DFT results

We ran MS2 on ThCr2Si2-type BaRh2As2 (space group I4/mmm) (+2% uniaxial strain along [001]) and found that its density of states N(E) averaged over approximately E_F ± 0.2 eV is 0.552 states/eV per atom. We ran HSEsol on CrB-type YGe and found that its density of states N(E) averaged over approximately E_F ± 0.2 eV is 0.385 states/eV per atom and its mean Fermi speed is 5.818 10⁵ m/s.